DFT results

Fe(PO4)F (#15) by r²SCAN+U -> 3d-projected electron count per Fe site in the occupied bands 5.5, normalized first moment of the occupied Fe 3d projected density of states about EF -5.67 eV, 3p-projected electron count per P site in the occupied bands 1.0, normalized first moment of the occupied P 3p projected density of states about EF -4.80 eV, 2p-projected electron count per O site in the occupied bands 4.9, normalized first moment of the occupied O 2p projected density of states about EF -2.76 eV